Computed values

## kravtsovite (PdAg2S)
r2SCAN+rVV10 results
total spin moment: 0.00 μB per formula unit

## PrRhSi [No. 129]
MS-B86bl results
remark: 4f moments left out
total spin moment: 0.16 μB per formula unit

## VWO4 [No. 31]
HSE06 hybrid DFT results
remark: another spin order may be lower
total spin moment: 2.09 μB per formula unit

## NaMgCd3P3 [No. 160]
r2SCAN meta-GGA results
total spin moment: 0.00 μB per formula unit

## La8Pd8Sn4H [Amm2]
r2SCAN meta-GGA results
total spin moment: 0.00 μB per formula unit

## TiTcP [No. 62]
DFT (PBE) results
total spin moment: 0.00 μB per formula unit

## TlCuCd2Sb2Se2S4 [No. 31]
r2SCAN meta-GGA results
total spin moment: 0.00 μB per formula unit

## CuSi2O5 [No. 10]
r2SCAN+U+rVV10 results
remark: the magnetic order is undecided
total spin moment: 1.00 μB per formula unit